Computed values

With r2SCAN meta-GGA, we obtain for Ba$_{2}$PtO$_{2}$F$_{2}$ in I4/mmm ((110) biaxial strain, ε = -1.2%) a density of states within about 0.2 eV of the Fermi level of 0.345 states/eV per atom, an energy relative to the unstrained cell of 2.709 meV/atom and a mean in-plane stress, positive in tension of -1.827 GPa.
Calculations on In$_{2}$SbTe in P4/mmm with r2SCAN meta-GGA yield a density of states within about 0.2 eV of the Fermi level of 0.304 states/eV per atom and a mean Fermi velocity of 10.62 10⁵ m/s.
Calculations on La$_{2}$Ir$_{5}$PtCd in Cm with BEEF-vdW yield a density of states within about 0.2 eV of the Fermi level of 0.925 states/eV per atom.
With MS0, we obtain for Bi$_{2}$FeAlO$_{6}$ in P4/mmm a density of states within about 0.2 eV of the Fermi level of 0.167 states/eV per atom, a spin polarisation near the Fermi level of -99.57 % and a largest spin moment on one atom of 0.856 μB.
Calculations on VNi$_{6}$Bi in P4/mmm ((001) biaxial strain, ε = -3%) with DFT-LDA yield a density of states within about 0.2 eV of the Fermi level of 0.777 states/eV per atom, an energy relative to the unstrained cell of 19.58 meV/atom and a mean in-plane stress, positive in tension of -9.705 GPa.
Calculations on Cu7Cd in Fm-3m (at 20 GPa) with OFR2 yield a density of states within about 0.2 eV of the Fermi level of 0.291 states/eV per atom.
Calculations on MoRuGe(11-20) surface in P-6m2 (film 10.5 angstroms in thickness) with rev-vdW-DF2 yield a density of states within about 0.2 eV of the Fermi level of 0.731 states/eV per atom.
With HSE06 hybrid DFT, we obtain for the (010) surface of TiRu3Al2 in Cmmm (19.0 Å film) a density of states within about 0.2 eV of the Fermi level of 0.416 states/eV per atom.